First-principles data

| Compound | Symmetry | Method | Result |
|---|---|---|---|
| lutetium(III) bromide | #148 | r²SCAN+D4 | volume of the conventional unit cell (hexagonal axes) 804.2 Å³; number of formula units Z 6 |
| tin silicide (SnSi₃) | #8 | HISS+SOC | volume of the conventional unit cell (8 atoms) 185.1 Å³ |
| Ag₄Cl₃Br | #221 | DFT-PBEsol | volume of the conventional unit cell 167.3 Å³; number of formula units Z 1 |
| intermetallic Pd₆Pt | #12 | DFT-PBEsol | volume of the conventional unit cell (Z = 2) 204.4 Å³ |
| barium copper phosphide (Ba₂Cu₆P₃) | #189 | SevenNet-0 (machine-learned potential) | volume of the conventional unit cell 222.0 Å³; number of formula units Z 1 |
| Ta₂O₂N | #176 | DFT (r2SCAN) | volume of the conventional unit cell 698.4 Å³; number of formula units Z 12 |
| SnCdSe2 | R3m | PET-OMAD-S (machine-learned potential) | volume of the conventional unit cell (hexagonal axes, Z = 3) 341.1 Å³; volume per atom 28.43 Å³ |
| Al₃P₂As | #156 | DFT-PBE | volume of the conventional unit cell 131.7 Å³; number of formula units Z 1 |
| Pb₅SeTe₄ | #160 | HISS | volume of the conventional unit cell (hexagonal axes, 30 atoms) 1321 Å³ |
| Ta2O5 | Pmm2 | DFT-PBE | volume of the conventional unit cell (14 atoms) 175.5 Å³ |
| lanthanum ruthenium gallium boride (LaRu₂Ga₂B) | #123 | MS2 | volume of the conventional unit cell 97.44 Å³; number of atoms in the cell 6 |
| MoRh | P4/mmm | DFT-PBEsol | volume of the conventional unit cell 28.51 Å³; number of formula units Z 1 |
| intermetallic Ti₃Ga | #139 | DFT (r2SCAN) | volume of the conventional unit cell 130.5 Å³; number of formula units Z 2; volume per atom 16.31 Å³ |
| zirconium molybdenum nitride (ZrMoN₂) | #38 | PET-OMat-S (machine-learned potential) | volume of the conventional unit cell (Z = 4) 178.6 Å³ |
| orthorhombic thulium orthoferrite | - | r²SCAN+U | volume of the conventional unit cell 219.2 Å³; number of formula units Z 4 |
| CuAlO2 | R-3m | WC | volume of the conventional unit cell (hexagonal axes, Z = 3) 110.5 Å³ |